r²SCAN with HSE06's opening gives the amorphous SiO₂/largely crystalline HfO₂ stack with an Sm–Sr oxide layer, 50% Sm and 50% Sr (remark: a learned potential made the glass; 4f levels left out) a calculated Eg(slab) of 4.842 eV. r²SCAN with HSE06's opening predicts that amorphous SiO2/largely crystalline HfO2 with an oxide layer of 50% P and 50% Zr (remark: a learned potential made the glass) has a calculated Eg(slab) of 4.984 eV.